Simulation summary

Hf2MoO4(PO4)2 (#60)
functional: r²SCAN
m*_DOS (electrons): 7.9 m₀
300 K effective density of conduction-band states NC: 5.6e+20 per cm³
energy separation to the next conduction band: 0.00 eV
effective mass (holes): 13 m₀
hole density-of-states effective mass: 9.5 m₀
valence-band effective DOS at 300 K: 7.4e+20 per cm³

RbLiP2O6 (#43)
functional: r2SCAN shifted to the HSE06 gap
long-wavelength index of refraction: 1.53
high-frequency dielectric constant: 2.34
index of refraction n for 589 nm light: 1.54
zero-frequency electronic birefringence Δn(0): 0.009
Δn(589 nm): 0.009
Abbe number Vd: 83

Hf2PdZn3 (#69)
functional: r²SCAN
real permittivity ε′ at 633 nm: -4.5
imaginary part of the dielectric function at 633 nm: 22

Na4Np3PuS8 (#166)
functional: r²SCAN
mean net atomic charge of Na from Bader analysis: 0.87 e
mean net atomic charge of Np from Bader analysis: 1.88 e
mean net atomic charge of Pu from Bader analysis: 1.79 e
mean net atomic charge of S from Bader analysis: -1.36 e